Compound, Symmetry, Case, Method, Remark, Result
CaNi4O8, "R-3m, #166", -, "r2SCAN+DMFT at 600 K, paramagnetic", -, largest instantaneous local moment along one axis by DMFT 1.84 μB; paramagnet's largest lasting local moment along one axis by DMFT 1.78 μB
LaPdSb, "P63mc, #186", -, r2SCAN+rVV10, -, interband ε2 (0.5 eV) 1.6; interband ε2 (0.75 eV) 1.3; interband ε2 (1 eV) 1.8; interband ε2 (1.25 eV) 9.5; interband ε2 (1.5 eV) 42; interband ε2 (2 eV) 20
ordered Mg0.5Hg0.25Zn0.25Se0.0625S0.9375, "Cm, #8", -, r2SCANh, -, volume 23 Å³ per atom
AuNa2O2Rb, "Pnnm, #58", -, DFT (r2SCAN), -, energy above hull 0.0 meV/atom; cohesive energy 3.19 eV/atom; density 5.31 g/cm³; formation energy with spin-orbit coupling -1.190 eV/atom
Mg2Ni2Sc3, "Cmmm, #65", -, DFT (r2SCAN), -, log moment slope with log volume 0.86; hydrostatic bulk modulus 63.8 GPa
C3Mo2Si3Ti4, "C2/c, #15", -, DFT (r2SCAN), -, states at the Fermi level 0.47 per eV per atom
Ge2Hg2Sr, "I4/mmm, #139", -, OFR2, -, volume 24 Å³ per atom
Al4Ba2CuGa3, "P-4m2, #115", -, DFT (r2SCAN), -, states at the Fermi level per eV per atom of its element (Ba 5d) 0.42; states at the Fermi level per eV per atom of its element (Cu 3d) 0.11; states at the Fermi level per eV per atom of its element (Ga 4s) 0.017; states at the Fermi level per eV per atom of its element (Ga 4p) 0.26; states at the Fermi level per eV per atom of its element (Al 3p) 0.30
FeSb2Y6, "P-62m, #189", -, r2SCAN+rVV10, -, field gradient Vzz (Fe) -1.36 ×10²¹ V/m²; field gradient's asymmetry (Fe) 0.00; field gradient Vzz (Sb) -2.10 ×10²¹ V/m²; field gradient's asymmetry (Sb) 0.00; quadrupole coupling size (Sb) 27.5 MHz; highest NQR line (Sb) 8.26 MHz
N3S3F3, R-3, -, r2SCAN+SOC, -, r2SCAN gap with the coupling 4.37 eV
CuO7RaTe2, "Ama2, #40", -, DFT (r2SCAN), -, hole mass (along c) 2.5 m_e; hole mass (along a) 25 m_e
BiInO2Sc, "I4mm, #107", -, r2SCAN+rVV10, -, volume 18 Å³ per atom
h-BN, "P63/mmc, #194", +1.5% uniaxial strain along [1-100], GFN1-xTB (tight binding), -, "energy relative to the unstrained cell 4.903 meV/atom; uniaxial stress, positive in tension 11.17 GPa"
Co4HfZn, "F-43m, #216", -, DFT (r2SCAN), -, reflectance (450 nm) 52 %; reflectance (550 nm) 57 %; reflectance (633 nm) 60 %; reflectance (650 nm) 60 %
Ge2Mg2Pt, "C2/m, #12", -, DFT (r2SCAN), -, nearest neighbours (Pt–Ge) 2.48 Å; nearest neighbours (Ge–Ge) 2.51 Å; nearest neighbours (Mg–Ge) 2.73 Å; nearest neighbours (Mg–Pt) 2.76 Å
CdCu6Fe2S12Sn3, "I-4, #82", -, Boltzmann equation in r2SCAN, without scattering by spins, ratio of the best direction's lattice thermal conductivity to the worst's at 300 K by the Boltzmann equation in r2SCAN 1.22; lattice thermal conductivity in its worst direction at 300 K by the Boltzmann equation in r2SCAN 4.57 W/(m K); mean lattice thermal conductivity in r2SCAN at 300 K 5.24 W/(m K)
Ca3Ir2Zn9, "Immm, #71", -, DFT (r2SCAN), -, bulk modulus 74 GPa
HgSe3Zn2, "Cc, #9", Zn self-interstitial (Zn_i), hybrid DFT (HSE06), further charges may be stable, transition level above valence band (+2/+1) 1.41 eV; transition level below conduction band (+2/+1) 0.03 eV; transition level above valence band (+1/0) 1.44 eV; transition level below conduction band (+1/0) 0.00 eV
As2CuO8Sr2, "C2/m, #12", at 300 K, DFT (r2SCAN), -, frequency below which heat is carried in 100 nm grains (50%) 62 cm-1; frequency below which heat is carried in 100 nm grains (90%) 410 cm-1
O8RhRuSr2, "P1, #1", -, DFT (r2SCAN), -, electron mass (at 5° from [110]) 1.8 m_e; electron mass (at 13° from [1−10]) 3.6 m_e
InPd6Sc5, "Immm, #71", -, DFT (r2SCAN), -, mean Bader charge (Sc) 1.61 e; mean Bader charge (Pd) -1.38 e; mean Bader charge (In) 0.20 e
PtSe2Cl2, C2/m, -, r2SCAN+SOC, -, valence spin splitting 0.00 meV; valence spin splitting coefficient α 0.00 eV Å; conduction spin splitting 0.00 meV; conduction spin splitting coefficient α 0.00 eV Å
Si, -, N at a substitutional site complexed with O in an interstitial position (N_Si–O_i), hybrid DFT (HSE06), -, net spin moment (charge +1) 0 μB; net spin moment (charge 0) 1 μB; net spin moment (charge -1) 0 μB
FMnO, "C2/m, #12", -, r2SCAN+U, -, elastic constant (C46) 0.7 GPa
HfZrS4, -, sheet, DFT (r2SCAN), -, electron affinity 5.2 eV
SSiZr, "P4/nmm, #129", -, DFT (r2SCAN), -, energy of formation -1.4 eV per atom
CN6ScSi4Y, "P63mc, #186", -, DFT (r2SCAN), -, theoretical least direct gap 2.72 eV
Ac2CeO8U, "P2/m, #10", -, r2SCAN shifted to the HSE06 gap, -, onset of direct absorption at 1 per μm 3.37 eV; theoretical onset above band gap 0.28 eV; onset of direct absorption at 10 per μm 3.65 eV; direct absorption at 589 nm 0.00 per μm; efficiency of an ideal solar cell 0.5 μm thick by direct absorption 1.7 %
CoNb2Zn3, "P63/mmc, #194", -, DFT (r2SCAN), -, "electrons per atom (filled shells, Nb 4d) 4.7; band centre from the Fermi level (filled shells, Nb 4d) -1.60 eV; electrons per atom (filled shells, Co 3d) 7.8; band centre from the Fermi level (filled shells, Co 3d) -2.23 eV; electrons per atom (filled shells, Zn 3d) 9.9; band centre from the Fermi level (filled shells, Zn 3d) -7.32 eV"
Ba2HgS3, Pnma, -, r2SCAN+rVV10, -, elastic constant (C11) 72.2 GPa; elastic constant (C12) 34.5 GPa; elastic constant (C13) 32.5 GPa; elastic constant (C22) 86.5 GPa; elastic constant (C23) 26.3 GPa; elastic constant (C33) 77.8 GPa
Nb2CoSi2, Immm, -, DFT (r2SCAN), -, mean energy of a set of vacancies 2.34 eV
Sn(SO3)2, P21/c, Er on Sn's site, hybrid DFT (HSE06), further charges may be stable; 4f levels left out, transition level above valence band (0/-1) 1.11 eV; transition level below conduction band (0/-1) 3.26 eV